Computed values

Q: What does DFT (PBEsol) give for KRhSe2 [R3m] (biaxially strained by +3% in the (0001) plane)?
A: The lowest optical phonon at the zone centre (negative if imaginary) is 96.51 cm⁻¹.

Q: What does r2SCAN+rVV10 give for La2MgSb4 [P-4m2]?
A: The density is 6.13 g/cm³, the energy above competing phases is 30 meV/atom, the cohesive energy is 4.05 eV/atom and the states at Fermi level is 0.22 per eV per atom.

Task: estimate the r2SCAN meta-GGA result for AgAu4Zn5 [P4/mmm].
Answer: interband ε2 (3 eV) 10 and interband ε2 (5 eV) 3.3

Q: What does PBEsol+SOC give for CdZr2Mo [P4/mmm]?
A: The density of states within about 0.2 eV of the Fermi level is 0.873 states/eV per atom.

Q: What does r2SCAN+rVV10 give for NbNi [P4/nmm]?
A: The density of states within about 0.4 eV of the Fermi level is 0.660 states/eV per atom.

Q: What does r2SCAN+rVV10 give for Ac2RhBr [R-3m]?
A: The computed band gap with spin-orbit coupling is 0.00 eV.

Task: estimate the HSE06 hybrid DFT result for Sn3Se3S [P21/m].
Answer: computed band gap 0.1 eV

Q: What does r2SCAN+rVV10 give for I4/mmm TiAl3 (001)/Fm-3m Ag (100)?
A: The work of separation is 2.62 J/m², the shortest distance across is 2.63 Å and the contact potential is -0.01 eV.

Task: estimate the r2SCAN meta-GGA result for amorphous Ni49Fe40Hf11 (remark: a learned potential made the glass).
Answer: harmonic heat capacity (500 K) 0.344 J/(g K) and harmonic heat capacity (600 K) 0.346 J/(g K)

Task: estimate the r2SCAN with HSE06 band edges result for SrHfSi3O9 [P-6c2].
Answer: p type limit above valence band 1.60 eV and n type limit below conduction band 0.96 eV

Q: What does r2SCAN+rVV10 give for Na2PaPuTe4 [P2/m]?
A: The states at the Fermi level is 0.66 per eV per atom.

Q: What does r2SCAN meta-GGA give for AlTi4N2S [P-6m2]?
A: The electrons per atom (filled shells, S 3p) is 4.6 and the band centre from the Fermi level (filled shells, S 3p) is -5.70 eV.

Task: estimate the r2SCAN meta-GGA result for Rb2Cu3F8 [C2/m].
Answer: net moment 0.0 μB/atom

Q: What does r2SCAN meta-GGA give for AgInSn [Cm]?
A: The colour CIELAB (L*) is 89, the colour CIELAB (a*) is 0.00, the colour CIELAB (b*) is 0.00 and the colour CIELAB (C*) is 0.00.

Q: What does DFT (PBEsol) give for Ti6Ni4InGa [I4/mmm]?
A: The energy of formation is -0.4 eV/atom.

Task: estimate the r2SCAN meta-GGA result for Nd3InS6 [Pnnm].
Answer: hydrostatic bulk modulus 80.4 GPa